When C19H12N2O2 (C2221) is calculated with r2SCAN+rVV10 shifted to the HSE06 gap, the photon energy hν at the 1 per micron onset of direct absorption is 3.63 eV, the calculated energy difference ΔE (absorption onset minus band gap) is 0.01 eV, the photon energy hν at the 10 per micron onset of direct absorption is 4.10 eV, the linear absorption coefficient (direct transitions, 589 nm) is 0.00 per μm and the ideal solar cell efficiency for a 0.5 μm thick absorber with direct absorption only is 0.6 %. When Br3FPb2 (C2/m) is calculated with r2SCAN shifted to the HSE06 gap + spin-orbit coupling, the photon energy hν at the 1 per micron onset of direct absorption is 3.26 eV, the calculated energy difference ΔE (absorption onset minus band gap) is 0.25 eV, the photon energy hν at the 10 per micron onset of direct absorption is 3.68 eV, the linear absorption coefficient (direct transitions, 589 nm) is 0.00 per μm and the ideal solar cell efficiency for a 0.5 μm thick absorber with direct absorption only is 2.6 %. When 12R-CrCs2F6Na is calculated with r2SCAN+U shifted to the HSE06 gap, the photon energy hν at the 1 per micron onset of direct absorption is 8.32 eV, the calculated energy difference ΔE (absorption onset minus band gap) is 2.45 eV, the photon energy hν at the 10 per micron onset of direct absorption is 8.54 eV, the linear absorption coefficient (direct transitions, 589 nm) is 0.00 per μm and the ideal solar cell efficiency for a 0.5 μm thick absorber with direct absorption only is 0.0 %. We ran r2SCAN+rVV10 shifted to the HSE06 gap on K4La3S8Sc (R-3m) and found that its photon energy hν at the 1 per micron onset of direct absorption is 3.42 eV, its calculated energy difference ΔE (absorption onset minus band gap) is 0.30 eV, its photon energy hν at the 10 per micron onset of direct absorption is 3.67 eV, its linear absorption coefficient (direct transitions, 589 nm) is 0.00 per μm and its ideal solar cell efficiency for a 0.5 μm thick absorber with direct absorption only is 1.7 %. When TlScGa2Br6 (R3) is calculated with r2SCAN+rVV10 shifted to the HSE06 gap, the photon energy hν at the 1 per micron onset of direct absorption is 3.12 eV, the calculated energy difference ΔE (absorption onset minus band gap) is 0.18 eV, the photon energy hν at the 10 per micron onset of direct absorption is 3.46 eV, the linear absorption coefficient (direct transitions, 589 nm) is 0.00 per μm and the ideal solar cell efficiency for a 0.5 μm thick absorber with direct absorption only is 3.0 %. We ran r2SCAN shifted to the HSE06 gap on Rb2MgFeH6 (P-3m1) and found that its photon energy hν at the 1 per micron onset of direct absorption is 3.81 eV, its calculated energy difference ΔE (absorption onset minus band gap) is 0.11 eV, its photon energy hν at the 10 per micron onset of direct absorption is 4.03 eV, its linear absorption coefficient (direct transitions, 589 nm) is 0.00 per μm and its ideal solar cell efficiency for a 0.5 μm thick absorber with direct absorption only is 0.3 %. We ran r2SCAN shifted to the HSE06 gap on CuO6PdTe (C2/c) and found that its photon energy hν at the 1 per micron onset of direct absorption is 2.76 eV, its calculated energy difference ΔE (absorption onset minus band gap) is 0.10 eV, its photon energy hν at the 10 per micron onset of direct absorption is 3.25 eV, its linear absorption coefficient (direct transitions, 589 nm) is 0.00 per μm and its ideal solar cell efficiency for a 0.5 μm thick absorber with direct absorption only is 7.3 %. We ran r2SCAN+U shifted to the HSE06 gap on F4FeSn (P-1) and found that its photon energy hν at the 1 per micron onset of direct absorption is 3.51 eV, its calculated energy difference ΔE (absorption onset minus band gap) is 0.49 eV, its photon energy hν at the 10 per micron onset of direct absorption is 4.83 eV, its linear absorption coefficient (direct transitions, 589 nm) is 0.00 per μm and its ideal solar cell efficiency for a 0.5 μm thick absorber with direct absorption only is 1.1 %. When Mo5O17Tl4 (P-1) is calculated with r2SCAN shifted to the HSE06 gap, the photon energy hν at the 1 per micron onset of direct absorption is 3.41 eV, the calculated energy difference ΔE (absorption onset minus band gap) is 0.15 eV, the photon energy hν at the 10 per micron onset of direct absorption is 4.14 eV, the linear absorption coefficient (direct transitions, 589 nm) is 0.00 per μm and the ideal solar cell efficiency for a 0.5 μm thick absorber with direct absorption only is 1.6 %. When Ba3Ti4Ta4O21 (C2/c) is calculated with r2SCAN shifted to the HSE06 gap, the photon energy hν at the 1 per micron onset of direct absorption is 4.37 eV, the calculated energy difference ΔE (absorption onset minus band gap) is 0.56 eV, the photon energy hν at the 10 per micron onset of direct absorption is 4.64 eV, the linear absorption coefficient (direct transitions, 589 nm) is 0.00 per μm and the ideal solar cell efficiency for a 0.5 μm thick absorber with direct absorption only is 0.0 %. We ran r2SCAN shifted to the HSE06 gap on Mo2O8RbTb (P-3m1) (remark: 4f levels left out) and found that its photon energy hν at the 1 per micron onset of direct absorption is 5.63 eV, its calculated energy difference ΔE (absorption onset minus band gap) is 0.08 eV, its photon energy hν at the 10 per micron onset of direct absorption is 5.76 eV, its linear absorption coefficient (direct transitions, 589 nm) is 0.00 per μm and its ideal solar cell efficiency for a 0.5 μm thick absorber with direct absorption only is 0.0 %. We ran r2SCAN shifted to the HSE06 gap on AlGeO6Pa (P-31c) and found that its photon energy hν at the 1 per micron onset of direct absorption is 4.75 eV, its calculated energy difference ΔE (absorption onset minus band gap) is 0.18 eV, its photon energy hν at the 10 per micron onset of direct absorption is 5.42 eV, its linear absorption coefficient (direct transitions, 589 nm) is 0.00 per μm and its ideal solar cell efficiency for a 0.5 μm thick absorber with direct absorption only is 0.0 %. When Cl6KLaRb2 (P21/c) is calculated with r2SCAN+rVV10 shifted to the HSE06 gap, the photon energy hν at the 1 per micron onset of direct absorption is 6.94 eV, the calculated energy difference ΔE (absorption onset minus band gap) is 0.07 eV, the photon energy hν at the 10 per micron onset of direct absorption is 7.00 eV, the linear absorption coefficient (direct transitions, 589 nm) is 0.00 per μm and the ideal solar cell efficiency for a 0.5 μm thick absorber with direct absorption only is 0.0 %. We ran r2SCAN shifted to the HSE06 gap on LiZn(CO3)(OH) (Pmn21) and found that its photon energy hν at the 1 per micron onset of direct absorption is 6.69 eV, its calculated energy difference ΔE (absorption onset minus band gap) is 0.77 eV, its photon energy hν at the 10 per micron onset of direct absorption is 7.55 eV, its linear absorption coefficient (direct transitions, 589 nm) is 0.00 per μm and its ideal solar cell efficiency for a 0.5 μm thick absorber with direct absorption only is 0.0 %. When ordered Na0.5Li0.5BNH5 (P-1) is calculated with r2SCAN shifted to the HSE06 gap, the photon energy hν at the 1 per micron onset of direct absorption is 6.01 eV, the calculated energy difference ΔE (absorption onset minus band gap) is 0.45 eV, the photon energy hν at the 10 per micron onset of direct absorption is 7.13 eV, the linear absorption coefficient (direct transitions, 589 nm) is 0.00 per μm and the ideal solar cell efficiency for a 0.5 μm thick absorber with direct absorption only is 0.0 %. When B6Be5Li8O18 (P-1) is calculated with r2SCAN shifted to the HSE06 gap, the photon energy hν at the 1 per micron onset of direct absorption is 8.36 eV, the calculated energy difference ΔE (absorption onset minus band gap) is 0.69 eV, the photon energy hν at the 10 per micron onset of direct absorption is 8.99 eV, the linear absorption coefficient (direct transitions, 589 nm) is 0.00 per μm and the ideal solar cell efficiency for a 0.5 μm thick absorber with direct absorption only is 0.0 %.